Calculated properties

CdAuCe (space group P-62m, no. 189); r2SCAN; cerium 5d density of states at the Fermi energy per eV per cerium atom: 1.15; cerium 4f density of states at the Fermi energy per eV per cerium atom: 0.55; gold 5d density of states at the Fermi energy per eV per gold atom: 0.048; cadmium 4d density of states at the Fermi energy per eV per cadmium atom: 0.009
Ga6Dy (space group P4/nbm, no. 125); r2SCAN; dysprosium 5d density of states at the Fermi energy per eV per dysprosium atom: 0.23; gallium 4s density of states at the Fermi energy per eV per gallium atom: 0.029; gallium 4p density of states at the Fermi energy per eV per gallium atom: 0.091
In4RhCa (space group Cmcm, no. 63); r2SCAN; calcium 3d density of states at the Fermi energy per eV per calcium atom: 0.35; rhodium 4d density of states at the Fermi energy per eV per rhodium atom: 0.46; indium 5s density of states at the Fermi energy per eV per indium atom: 0.058; indium 5p density of states at the Fermi energy per eV per indium atom: 0.34
Mn2Ca2C2N (space group C2/m, no. 12); r2SCAN; calcium 3d density of states at the Fermi energy per eV per calcium atom: 0.090; manganese 3d density of states at the Fermi energy per eV per manganese atom: 0.24; carbon 2p density of states at the Fermi energy per eV per carbon atom: 0.10; nitrogen 2p density of states at the Fermi energy per eV per nitrogen atom: 0.028
AuAgPdBa (space group R3m, no. 160); r2SCAN; barium 5d density of states at the Fermi energy per eV per barium atom: 0.50; palladium 4d density of states at the Fermi energy per eV per palladium atom: 0.23; silver 4d density of states at the Fermi energy per eV per silver atom: 0.077; gold 5d density of states at the Fermi energy per eV per gold atom: 0.068
BaSrIn2 (space group Pmm2); r2SCAN; barium 5d density of states at the Fermi energy per eV per barium atom: 0.44; strontium 4d density of states at the Fermi energy per eV per strontium atom: 0.34; indium 5s density of states at the Fermi energy per eV per indium atom: 0.037; indium 5p density of states at the Fermi energy per eV per indium atom: 0.44
LaPd4In6 (space group I-42m); r2SCAN; lanthanum 5d density of states at the Fermi energy per eV per lanthanum atom: 0.52; lanthanum 4f density of states at the Fermi energy per eV per lanthanum atom: 0.059; palladium 4d density of states at the Fermi energy per eV per palladium atom: 0.15; indium 5s density of states at the Fermi energy per eV per indium atom: 0.032; indium 5p density of states at the Fermi energy per eV per indium atom: 0.34
InNi12Sb3 (space group P4/mmm, no. 123); r2SCAN; nickel 3d density of states at the Fermi energy per eV per nickel atom: 0.56; indium 5s density of states at the Fermi energy per eV per indium atom: 0.011; indium 5p density of states at the Fermi energy per eV per indium atom: 0.12; antimony 5s density of states at the Fermi energy per eV per antimony atom: 0.012; antimony 5p density of states at the Fermi energy per eV per antimony atom: 0.38
MgCm2IrO6 (space group P21/c, no. 14); r2SCAN; N_6d(EF) of curium in states/(eV·Cm atom): 0.025; N_5f(EF) of curium in states/(eV·Cm atom): 0.042; iridium 5d density of states at the Fermi energy per eV per iridium atom: 0.80; oxygen 2p density of states at the Fermi energy per eV per oxygen atom: 0.087
BiFeY4 (space group C2/c, no. 15); r2SCAN; yttrium 4d density of states at the Fermi energy per eV per yttrium atom: 0.48; iron 3d density of states at the Fermi energy per eV per iron atom: 0.39; bismuth 6s density of states at the Fermi energy per eV per bismuth atom: 0.011; bismuth 6p density of states at the Fermi energy per eV per bismuth atom: 0.082
SnAu2Y (space group Fm-3m, no. 225); r2SCAN; yttrium 4d density of states at the Fermi energy per eV per yttrium atom: 0.42; gold 5d density of states at the Fermi energy per eV per gold atom: 0.050; tin 5s density of states at the Fermi energy per eV per tin atom: 0.079; tin 5p density of states at the Fermi energy per eV per tin atom: 0.31
Zn2Ag (space group Cm, no. 8); r2SCAN; silver 4d density of states at the Fermi energy per eV per silver atom: 0.035; zinc 3d density of states at the Fermi energy per eV per zinc atom: 0.005
Ca2MnScO6 (space group P21/c); r²SCAN+U; calcium 3d density of states at the Fermi energy per eV per calcium atom: 0.076; manganese 3d density of states at the Fermi energy per eV per manganese atom: 0.62; scandium 3d density of states at the Fermi energy per eV per scandium atom: 0.046; oxygen 2p density of states at the Fermi energy per eV per oxygen atom: 1.11
Pd2PtCd (space group Cmmm); r2SCAN; palladium 4d density of states at the Fermi energy per eV per palladium atom: 0.52; platinum 5d density of states at the Fermi energy per eV per platinum atom: 1.03; cadmium 4d density of states at the Fermi energy per eV per cadmium atom: 0.007
Zn6Au8Ag (space group R-3, no. 148); r2SCAN; silver 4d density of states at the Fermi energy per eV per silver atom: 0.034; gold 5d density of states at the Fermi energy per eV per gold atom: 0.064; zinc 3d density of states at the Fermi energy per eV per zinc atom: 0.006
Mg6CaSi2 (space group P4/mmm, no. 123); r2SCAN; calcium 3d density of states at the Fermi energy per eV per calcium atom: 0.32; silicon 3p density of states at the Fermi energy per eV per silicon atom: 0.39
Pd3Sr2As3 (space group Immm, no. 71); r2SCAN; strontium 4d density of states at the Fermi energy per eV per strontium atom: 0.18; palladium 4d density of states at the Fermi energy per eV per palladium atom: 0.27; arsenic 4s density of states at the Fermi energy per eV per arsenic atom: 0.024; arsenic 4p density of states at the Fermi energy per eV per arsenic atom: 0.35
ZnIrCa3 (space group P21/c, no. 14); r2SCAN; calcium 3d density of states at the Fermi energy per eV per calcium atom: 0.49; iridium 5d density of states at the Fermi energy per eV per iridium atom: 0.31; zinc 3d density of states at the Fermi energy per eV per zinc atom: 0.008
Ga8Rh3Sc3 (space group Immm, no. 71); r2SCAN; scandium 3d density of states at the Fermi energy per eV per scandium atom: 0.72; rhodium 4d density of states at the Fermi energy per eV per rhodium atom: 0.54; gallium 4s density of states at the Fermi energy per eV per gallium atom: 0.029; gallium 4p density of states at the Fermi energy per eV per gallium atom: 0.31
NiZrHfP (space group P21/m, no. 11); r2SCAN; hafnium 5d density of states at the Fermi energy per eV per hafnium atom: 0.57; zirconium 4d density of states at the Fermi energy per eV per zirconium atom: 0.66; nickel 3d density of states at the Fermi energy per eV per nickel atom: 0.33; phosphorus 3p density of states at the Fermi energy per eV per phosphorus atom: 0.066
Sn3GaNi4Y2 (space group P-4m2, no. 115); r2SCAN; yttrium 4d density of states at the Fermi energy per eV per yttrium atom: 0.73; nickel 3d density of states at the Fermi energy per eV per nickel atom: 0.63; gallium 4s density of states at the Fermi energy per eV per gallium atom: 0.033; gallium 4p density of states at the Fermi energy per eV per gallium atom: 0.35; tin 5s density of states at the Fermi energy per eV per tin atom: 0.025; tin 5p density of states at the Fermi energy per eV per tin atom: 0.38
VGe2 (space group I4/mmm, no. 139); r2SCAN; vanadium 3d density of states at the Fermi energy per eV per vanadium atom: 0.93; germanium 4s density of states at the Fermi energy per eV per germanium atom: 0.017; germanium 4p density of states at the Fermi energy per eV per germanium atom: 0.11
Ni2TaMg (space group P4/mmm, no. 123); r2SCAN; tantalum 5d density of states at the Fermi energy per eV per tantalum atom: 1.00; nickel 3d density of states at the Fermi energy per eV per nickel atom: 0.58
Sn4AuPt3La2 (space group P-4m2, no. 115); r2SCAN; lanthanum 5d density of states at the Fermi energy per eV per lanthanum atom: 0.65; lanthanum 4f density of states at the Fermi energy per eV per lanthanum atom: 0.11; platinum 5d density of states at the Fermi energy per eV per platinum atom: 0.21; gold 5d density of states at the Fermi energy per eV per gold atom: 0.092; tin 5s density of states at the Fermi energy per eV per tin atom: 0.043; tin 5p density of states at the Fermi energy per eV per tin atom: 0.32